DFT results

ordered AlAs0.2Sb0.8 [R3m] by HSE06 -> calculated lowest direct band-gap energy E_dir 1.099 eV
CuH2C10O4F12 [P-1] by r²SCAN+rVV10 shifted to the HSE06 gap -> photon energy at which the direct absorption coefficient reaches 1 μm⁻¹ 4.33 eV, calculated onset–gap separation (E_onset − E_gap) 0.55 eV, photon energy at which the direct absorption coefficient reaches 10 μm⁻¹ 4.64 eV, direct absorption coefficient at 589 nm 0.00 per μm, ideal solar cell efficiency for a 0.5 μm thick absorber with direct absorption only 0.0 %
ScFeCo2 [R-3m], (0001) surface by r2SCAN -> surface energy γ 2.27 J/m^2
largely disordered Sr3Ta on an a-HfO2 substrate by r2SCAN (remark: a learned potential made the glass) -> vacuum work function of the separated metal slab 2.758 eV, unrelaxed work of separation 3.383 J/m^2